First-principles data

DFT (LDA) gives tetragonal FeIr2Rh (space group I-4m2) a unit cell volume of 103.1 Å³ and a number of formula units Z of 2. DFT-r2SCAN predicts that Mn4Bi3Sb (space group P-6m2) has a unit cell volume (8 atoms) of 189.4 Å³. DFT-PBEsol gives orthorhombic In2Au4SbBi (space group Fmmm) a unit cell volume of 739.3 Å³ and a number of atoms in the cell of 32. SOGGA predicts that Ti2IrPtNi2Tl2 (space group P-4m2) has a unit cell volume of 122.3 Å³ and a number of formula units Z of 1. DFT-r2SCAN predicts that hexagonal TiMoN2 (space group P-6m2) has a unit cell volume of 39.31 Å³, a number of formula units Z of 1 and a volume per atom of 9.826 Å³. DFT-r2SCAN gives triclinic CsMnAu4Ga3 (space group P1) a unit cell volume of 201.4 Å³ and a number of formula units Z of 1. DFT-r2SCAN gives monoclinic Na3Mg2SbO6 (space group C2/m) a unit cell volume of 263.3 Å³ and a number of formula units Z of 2. r2SCAN+rVV10 predicts that orthorhombic NbSbO4 (space group Pna21) has a unit cell volume of 320.6 Å³ and a number of atoms in the cell of 24. PET-OMat-S (machine-learned potential) predicts that orthorhombic Gd3Pd2Rh4In3 (space group Imm2) has a unit cell volume of 460.5 Å³ and a number of atoms in the cell of 24. DFT-PBEsol gives orthorhombic La2NiCuGe4 (space group Amm2) a unit cell volume (16 atoms) of 306.1 Å³ and a volume per atom of 19.13 Å³. SevenNet-0 (machine-learned potential) gives orthorhombic Lu3Si5N9O (space group Pbcm) a unit cell volume of 840.7 Å³, a number of atoms in the cell of 72 and a volume per atom of 11.68 Å³. PET-MAD-S 1.6 (machine-learned potential) gives Hf3ZrO8 (space group P1) a unit cell volume of 139.6 Å³ and a number of atoms in the cell of 12. r2SCANh predicts that ZnGeN2 (space group I-42d) has a unit cell volume (16 atoms) of 179.8 Å³. DFT-HSE06 predicts that rhombohedral LaY3Hf4O14 (space group R-3m) has a unit cell volume (hexagonal axes, 66 atoms) of 868.1 Å³. DFT-HSE06 predicts that monoclinic In2AlAs2Sb (space group Cm) has a unit cell volume (12 atoms) of 341.5 Å³. r2SCAN+rVV10 predicts that Ba2SnSiAs4 (space group I-42m) has a unit cell volume (16 atoms) of 429.8 Å³. DFT-PBEsol gives MoPt2-type VNi2 a unit cell volume of 65.94 Å³ and a number of atoms in the cell of 6. DFT-HSE06 gives CuAl2-type FeGe2 a unit cell volume (Z = 4) of 178.2 Å³. r2SCAN+D3(BJ) gives rhombohedral YHBrI (space group R3m) a unit cell volume (hexagonal axes) of 292.4 Å³ and a number of atoms in the cell of 12. DFT-r2SCAN gives rhombohedral LaMgAg4Al2 (space group R-3m) a unit cell volume (hexagonal axes) of 480.5 Å³ and a number of atoms in the cell of 24. DFT-PBEsol gives Rh3Pt (space group P-6m2) a unit cell volume of 55.85 Å³, a number of atoms in the cell of 4 and a volume per atom of 13.96 Å³. DFT-r2SCAN gives Ca2Ag3AlSn4 (space group P-4m2) a unit cell volume of 241.5 Å³ and a number of formula units Z of 1. DFT-r2SCAN gives LiMgNi2H6 (space group P4/mmm) a unit cell volume of 69.90 Å³, a number of formula units Z of 1 and a volume per atom of 6.990 Å³. PET-OMat-S (machine-learned potential) predicts that triclinic Rh4Ir6NiRu (space group P-1) has a unit cell volume of 168.4 Å³ and a number of formula units Z of 1.